According to r2SCAN, Ag2MgSnS4 in P-42m (remark: signs depend on the cell's orientation) has a piezoelectric strain tensor component d14 of -13.3 pC/N and a piezoelectric strain tensor component d36 of -12.0 pC/N.

According to HSE06, neutral F_i in Cs3IrF6 in C2/m (30-atom supercell, referenced to the pure elements) (remark: doubtful: it includes the strain energy of another functional's geometry) has a formation energy E_f of -1.74 eV.

At the r2SCAN+U level, AlNpF6 in Fm-3m shows a saturation magnetic polarisation J_s of 0.33 T.

According to r2SCAN with HSE06 band edges, N_O in alpha-La2WO6 (Wyckoff position 2a (0, 0.45, 0.54)) has a (3+/2+) thermodynamic transition level above the valence band edge of 0.94 eV and a (3+/2+) thermodynamic transition level below the conduction band edge of 3.39 eV.

According to r2SCAN, ordered Nb2In0.5Ga0.5B in P-6m2 has a color coordinate L* of 73, a color coordinate a* of 2, a CIELAB b* (+ yellow, − blue) of -3 and a C* (CIELAB color) of 4.

According to r2SCAN, Ta2MoSi6 in C222 has an E_form of -0.44 eV/atom.

At the r2SCAN level, the (100) Na2Mg2NiH6 surface in Pnma (2 H termination above Na, from the bulk band edges) shows a surface IP of 3.41 eV.

At the PBEsol level, DyCoSn in Pnma shows a shear modulus μ of 38 GPa and a Young's modulus of 101 GPa.

At the r2SCAN level, the (010) Sr2YRhO6 surface in P2_1/c (O termination above O and Sr) shows an isotropic part of the surface stress tensor (positive for tension) of -0.5 N/m.

At the r2SCAN level, Pt2CuGe in P4/mmm shows an absolute value of the nuclear quadrupole coupling constant of germanium of 16.6 MHz and a highest nuclear quadrupole resonance frequency of germanium of 2.77 MHz.

According to r2SCAN+U, MgFe2PdO6 in R3 has an E_form of -1.62 eV/atom.

According to r2SCAN, K2ZnP4O12 in Cc (remark: signs depend on the cell's orientation) has a linear electrooptic coefficient r33 (electronic only) of -0.03 pm/V, a linear electrooptic coefficient r13 (electronic only) of 0.06 pm/V, a linear electrooptic coefficient r42 (electronic only) of 0.03 pm/V, a linear electrooptic coefficient r21 (electronic only) of 0.08 pm/V, a linear electrooptic coefficient r51 (electronic only) of 0.06 pm/V and a linear electrooptic coefficient r53 (electronic only) of -0.09 pm/V.

At the r2SCAN+U level, KNpF4 in Cmmm shows an E_form of -3.80 eV/atom.

According to r2SCAN+rVV10, (NF4)(BF4) in Pbcm has an E_form of -1.60 eV/atom.

According to N12-SX, Cd3Hg3S4Se2 in P3m1 has a calculated electronic band gap of 0.54 eV.

At the r2SCAN level, Sc2WN4 in R-3 shows a magnetic moment of 0.00 Bohr magnetons per atom.